First-principles data

Ti3HfCN3 in No. 123, +4.5% uniaxial strain along [110]; r²SCAN+SOC; mean density of states in a window of roughly ±0.2 eV centred on E_F 0.390 states/eV per atom
LaOsGe3 in I4mm; PBEsol; mean density of states in a window of roughly ±0.2 eV centred on E_F 0.382 states/eV per atom
Cd2Zn3Ga3 in No. 155, +2% biaxial strain in the (0001) plane; r²SCAN+D3(BJ) (remark: doubtful); mean density of states in a window of roughly ±0.2 eV centred on E_F 0.333 states/eV per atom
BaScIrO6 in No. 149, (11-20) facet, 8.0 Å film; HSE06; mean density of states in a window of roughly ±0.2 eV centred on E_F 0.176 states/eV per atom; DOS spin polarization near E_F 100 %; largest local magnetic moment (spin contribution) 1.343 Bohr magnetons